With r2SCAN with HSE06's shift, we obtain for amorphous Si₃₀Ba₆.₉Al₃.₇O₃₃.₃N₂₆.₁ (remark: a learned potential made the glass) a theoretical E_Tauc of 4.764 eV and a refractive index at 633 nm of 1.755.
With r2SCAN with HSE06's shift, we obtain for amorphous titanium gallium oxide (Ti₀.₆₆Ga₀.₃₄O₁.₈₃) (remark: a learned potential made the glass) a theoretical E_Tauc of 4.147 eV and a refractive index at 633 nm of 2.228.
Calculations on amorphous Sb24Ge10Se66 with r2SCAN with HSE06's shift (remark: a learned potential made the glass; this method failed a lab check: Tauc gap, between like materials) yield a theoretical E_Tauc of 1.467 eV.
With r2SCAN with HSE06's shift, we obtain for amorphous Al36Zr31Hf22La11 oxynitride with 7% N (remark: a learned potential made the glass) a theoretical E_Tauc of 4.692 eV and a refractive index at 633 nm of 2.039.
Calculations on amorphous Si64Al36 oxide with r2SCAN with HSE06's shift (remark: a learned potential made the glass) yield a theoretical E_Tauc of 6.504 eV and a refractive index at 633 nm of 1.515.
Calculations on amorphous Zr93Lu7 oxide with r2SCAN with HSE06's shift (remark: a learned potential made the glass) yield a theoretical E_Tauc of 5.044 eV and a refractive index at 633 nm of 2.214.
With r2SCAN with HSE06's shift, we obtain for amorphous Si39Ca37B24 oxide (remark: a learned potential made the glass) a theoretical E_Tauc of 6.698 eV and a refractive index at 633 nm of 1.612.
With r2SCAN with HSE06's shift, we obtain for amorphous aluminum titanium lanthanum oxide (Al₀.₅₉Ti₀.₃₂La₀.₀₉O₁.₆₆) (remark: a learned potential made the glass) a theoretical E_Tauc of 4.33 eV and a refractive index at 633 nm of 1.954.
Calculations on amorphous aluminum yttrium zirconium oxide (Al₀.₆₃Y₀.₂Zr₀.₁₇O₁.₅₈₅) with r2SCAN with HSE06's shift (remark: a learned potential made the glass) yield a theoretical E_Tauc of 5.654 eV and a refractive index at 633 nm of 1.850.
With r2SCAN with HSE06's shift, we obtain for a-AlCaOxNy (Al:Ca = 80:20, O:N = 59:41) (remark: a learned potential made the glass) a theoretical E_Tauc of 4.374 eV and a refractive index at 633 nm of 1.875.
Calculations on amorphous silicon zinc phosphorus oxide (Si₀.₅₅Zn₀.₃₄P₀.₁₁O₁.₇₁₅) with r2SCAN with HSE06's shift (remark: a learned potential made the glass) yield a theoretical E_Tauc of 5.076 eV and a refractive index at 633 nm of 1.565.
Calculations on amorphous Hf91Si9 oxide with r2SCAN with HSE06's shift (remark: a learned potential made the glass) yield a theoretical E_Tauc of 5.614 eV and a refractive index at 633 nm of 2.037.
With r2SCAN with HSE06's shift, we obtain for amorphous S-Sb-Ge (26 at.% Sb and 8 at.% Ge, balance S) (remark: a learned potential made the glass; this method failed a lab check: Tauc gap, between like materials) a theoretical E_Tauc of 2.034 eV.
Calculations on amorphous Te-Ge-Sb (38 at.% Ge and 14 at.% Sb, balance Te) with r2SCAN with HSE06's shift (remark: a learned potential made the glass; this method failed a lab check: Tauc gap, between like materials) yield a theoretical E_Tauc of 0.395 eV.
With r2SCAN with HSE06's shift, we obtain for amorphous hafnium yttrium tantalum zirconium oxide (Hf₀.₃₉Y₀.₂₃Ta₀.₂₂Zr₀.₁₆O₁.₉₉₅) (remark: a learned potential made the glass) a theoretical E_Tauc of 4.941 eV and a refractive index at 633 nm of 2.103.
Calculations on a-(In$_2$O$_3$)$_{0.573}$(ZrO$_2$)$_{0.291}$(Al$_2$O$_3$)$_{0.137}$ with r2SCAN with HSE06's shift (remark: a learned potential made the glass) yield a theoretical E_Tauc of 2.999 eV and a refractive index at 633 nm of 2.046.
Calculations on amorphous Te-Ge-Sb-Si (24 at.% Ge, 24 at.% Sb and 21 at.% Si, balance Te) with r2SCAN with HSE06's shift (remark: a learned potential made the glass; this method failed a lab check: Tauc gap, between like materials) yield a theoretical E_Tauc of 0.489 eV.
With r2SCAN with HSE06's shift, we obtain for amorphous Hf42Y38Zr20 oxide (remark: a learned potential made the glass) a theoretical E_Tauc of 5.410 eV and a refractive index at 633 nm of 2.085.
With r2SCAN with HSE06's shift, we obtain for amorphous lanthanum titanium zirconium oxide (La₀.₆₆Ti₀.₂₁Zr₀.₁₃O₁.₆₇) (remark: a learned potential made the glass) a theoretical E_Tauc of 4.744 eV and a refractive index at 633 nm of 2.121.
Calculations on amorphous niobium titanium tantalum oxide (Nb₀.₄₁Ti₀.₃₈Ta₀.₂₁O₂.₃₁) with r2SCAN with HSE06's shift (remark: a learned potential made the glass) yield a theoretical E_Tauc of 4.138 eV and a refractive index at 633 nm of 2.265.
With r2SCAN with HSE06's shift, we obtain for amorphous Hf76La19Si5 oxide (remark: a learned potential made the glass) a theoretical E_Tauc of 5.610 eV and a refractive index at 633 nm of 2.079.